First-principles data

DFT-r2SCAN predicts that GaSbO4 in Cmmm has an electric field gradient V_zz at Ga of -3.91 ×10²¹ V/m², a Ga quadrupolar asymmetry parameter η_Q of 0.95, a magnitude of e²qQ/h at the Ga site of 16.2 MHz, a highest nuclear quadrupole resonance frequency of gallium of 9.21 MHz, an electric field gradient V_zz at Sb of 9.83 ×10²¹ V/m² and a Sb quadrupolar asymmetry parameter η_Q of 0.90.